First-principles data

At the r²SCAN level, tetragonal BiThTe [P4/nmm, no. 129] shows a unit cell volume (Z = 2) of 189.4 Å³.

According to GGA-PBE, SiSn [F-43m] has a volume of the conventional unit cell (8 atoms) of 222.5 Å³.

At the r²SCAN level, orthorhombic Ga<sub>2</sub>SbP [Pmc2<sub>1</sub>, no. 26] shows a cell volume V (8 atoms) of 193.8 Å³ and a volume per atom of 24.22 Å³.

According to r²SCAN, KCuZrTeSe2 [Pnma] has a volume of the unit cell of 643.0 Å³ and a number of atoms in the cell of 24.

According to r²SCAN, Ba4MgZn3 [P4/mmm] has a unit-cell volume (8 atoms) of 286.6 Å³.

At the PET-OMat-S (machine-learned potential) level, hexagonal Ti<sub>3</sub>Pd<sub>3</sub>GeSi<sub>2</sub> [P-62m, no. 189] shows a volume of the unit cell (Z = 1) of 138.3 Å³.

At the r²SCAN level, LiF [R3m] shows a volume of the conventional unit cell (hexagonal axes) of 768.3 Å³, a number of formula units Z of 39 and a volume per atom of 9.850 Å³.

At the GGA-PBEsol level, monoclinic AgCNTe [Cm, no. 8] (remark: doubtful: it relaxed to a cell whose proportions differ from the given one's by over 8%) shows a unit cell volume (Z = 2) of 225.6 Å³.

At the SevenNet-l3i5 (machine-learned potential) level, orthorhombic Mo<sub>4</sub>GeSi<sub>7</sub> [Pmm2, no. 25] shows a cell volume of 166.6 Å³ and a number of formula units Z of 1.

According to r²SCAN+U, monoclinic rubidium uranium bromide Rb2UBr6 [P21/c] has a volume of the unit cell (Z = 2) of 699.8 Å³ and a volume per atom of 38.88 Å³.

At the GGA-PBEsol level, orthorhombic Lu<sub>3</sub>C [Immm, no. 71] shows a unit cell volume of 175.2 Å³ and a number of formula units Z of 2.

According to GGA-PBEsol, tetragonal KBe<sub>4</sub>As<sub>3</sub> [P4/mmm, no. 123] has a volume of the unit cell of 136.4 Å³ and a number of atoms in the cell of 8.

At the MACE-MPA-0 (machine-learned potential) level, Ag3Cu3Al2 [R-3m] shows a unit-cell volume (hexagonal axes, Z = 3) of 356.7 Å³.

At the GGA-PBEsol level, GaB3As4 [P-3m1] shows a cell volume V of 126.9 Å³ and a number of formula units Z of 1.

At the r²SCAN level, orthorhombic Cu<sub>4</sub>In [Imma, no. 74] shows a cell volume V (20 atoms) of 268.8 Å³.

At the GGA-PBE level, cubic ZnAg<sub>2</sub>Ge [Fm-3m, no. 225] shows a unit cell volume of 282.1 Å³ and a number of formula units Z of 4.